[HSE06+D3] Y₂O₂Se [P3̄m1]: volume of the unit cell = 83.25 Å³, number of formula units Z = 1
[PBEsol] VPd₁₁ [Cmmm]: cell volume (Z = 2) = 344.3 Å³
[r²SCAN] PdPt2PTe [P21/m]: unit cell volume = 184.0 Å³, number of formula units Z = 2, volume per atom = 18.40 Å³
[PBEsol] LuCuSi [P63mc]: volume of the unit cell = 99.78 Å³, number of atoms in the cell = 6
[PBE] fluorite-type PrH₂: unit cell volume (Z = 4) = 172.1 Å³
[r²SCAN] PNO [P3₂]: unit cell volume = 100.1 Å³, number of formula units Z = 3
[SevenNet-0 (machine-learned potential)] Sr4Bi2O [I4/mmm]: unit-cell volume (Z = 2) = 450.7 Å³
[MACE-MPA-0 (machine-learned potential)] BaLa₂Cl₈ [C2/m]: cell volume (Z = 2) = 611.3 Å³, volume per atom = 27.79 Å³